Crystal; Symmetry; Functional; Result
NaNiZr₂F₁₁; C2/m; r2SCAN+U; volume of the unit cell (30 atoms) 422.4 Å³
delafossite CuRhO₂; -; r2SCAN; "cell volume (hexagonal axes) 140.4 Å³; number of formula units Z 3; volume per atom 11.70 Å³"
Ca3CTe; Pm-3m; RPBE; "volume of the unit cell 131.4 Å³; number of formula units Z 1; volume per atom 26.28 Å³"
CoNi₂Li; P4/mmm; MS2; cell volume (4 atoms) 43.53 Å³